Formula, Space group, Case, Functional, Result
Br₂F₅FeTi, Cmmm, -, r²SCAN+U, magnetic moment 0.6 μB/atom
BrCl₆CsZr, P1̄, -, an optimally tuned hybrid with spin-orbit coupling, calculated energy band gap 4.8 eV
Na3As-type sodium phosphide, -, under biaxial strain of +2% in the (0001) plane, PET-MAD-S 1.6 (machine-learned potential), lowest zone-center optical phonon frequency (negative if imaginary) -42.73 1/cm
Pd, Fm-3m, -, r2SCAN, electron-phonon coupling constant λ 0.394; electron mean free path (EMFP) at 300 K 7.827 nm